Simulation summary

KLaO₂(101̄4) (R3̄m) with a GeSe(001) (Pnma) overlayer was studied in r2SCAN+rVV10 with HSE06 band edges, where its valence band offset ΔEv (positive if lower in the substrate) equals 2.44 eV and its conduction band offset ΔEc (positive if lower in the substrate) equals -1.36 eV.

Within DFT-r2SCAN, monoclinic La₃Mg₃Ru₂ [C2/m] is found to have a C46 of -2.7 GPa.

hexagonal Gd₃MnGaS₇ [P6₃] was studied in DFT-r2SCAN, where its MFA critical temperature Tc equals 373 K and its TCW equals -68 K.

Within TPSS, tetragonal Ca₂MgNi₄Al₃ [P4̄m2] (remark: doubtful: it includes the strain energy of another functional's geometry) is found to have a formation energy per atom of -0.26 eV/atom.